With r2SCAN with HSE06 band edges, we obtain for the S vacancy (VS) in HgCuAgSiS4 (I-4) (remark: further charges may be stable) a charge-state transition level (2+/0) referenced to the VBM of 0.31 eV and a charge-state transition level (2+/0) under the CBM of 1.15 eV. With r2SCAN+rVV10, we obtain for Y3CaBa3Te8 (R-3m) a N(EF) of 0.23 per eV per atom. Calculations on MgMnV(PO4)2F2 (P-1) with r2SCAN+U yield a root mean square displacement (RMSD) of O along the crystallographic a axis at 298 K of 0.093 angstrom, a r.m.s. amplitude of vibration of oxygen parallel to the b axis at 298 K of 0.086 angstrom, a square root of the c-axis mean-square displacement (MSD) of O at 298 K of 0.101 angstrom, a root mean square displacement (RMSD) of F along the crystallographic a axis at 298 K of 0.109 angstrom, a r.m.s. amplitude of vibration of fluorine parallel to the b axis at 298 K of 0.093 angstrom and a square root of the c-axis mean-square displacement (MSD) of F at 298 K of 0.091 angstrom. Calculations on the (100) surface of Mg2NF (I41/amd) (ending in Mg2NF over Mg2NF) with r2SCAN meta-GGA yield a bulk CBM minus lowest unoccupied surface-state energy of 0.53 eV and an isotropic surface stress f (tensile positive) of 3.0 N/m. Calculations on a H interstitial (H_i) in Mg3Ba2F10 (C2/m) with r2SCAN with HSE06 band edges yield a charge-state transition level (+/−) referenced to the VBM of 6.20 eV and a charge-state transition level (+/−) under the CBM of 3.28 eV. With r2SCAN+rVV10, we obtain for hexagonal cadmium sulfide an E above hull of 0.0 meV per atom, an E_coh of 2.99 eV per atom and a calculated density of 4.79 g/cm³. Experiment gives CdS (P63mc) a cohesive energy of 2.85 eV per atom (Born-Haber cycle) and a density of 4.82 g/cm³ (300 K). Calculations on Mg2YLa2 (I4/mmm) with PBEsol with the coupling to phonons yield an electronic specific heat coefficient γ of 24.46 mJ/(mol K²). Calculations on Ga2In4SbP5 (C2/m) with PET-OMat-S (machine-learned potential) yield a Debye temperature from elastic constants of 261.9 K.